Calculated properties

Calculations on HfN3V2 [P-6m2] with HSE06 yield a formation energy from the elements of -1.19 eV atom⁻¹.
With r2SCAN+U and HSE06, we obtain for CoO5Ti2 [C2/c] a band center of the strongest IR absorption of 251 cm⁻¹, an intensity of the strongest IR band of 1573 km/mol, a total integrated IR intensity of 12223 km/mol and a highest LO frequency of the IR-active modes of 882 cm⁻¹.